Calculated properties

* YNi3Sn2 in P-62m: r²SCAN absorption of a small sphere in water (400 to 700 nm) 20 μm²/μm³, absorption of a small sphere in water (700 to 1350 nm) 6.7 μm²/μm³
* YNiSi in P63/mmc, no spin: r²SCAN energy of formation -0.82 eV per atom
* Ba3O2(O2) in C2/m: r²SCAN volume 19.4 Å³ per atom
* Zr5VC6 in C2/m, (001) plane strained biaxially by -2.25%: r²SCAN volume 12.0 Å³ per atom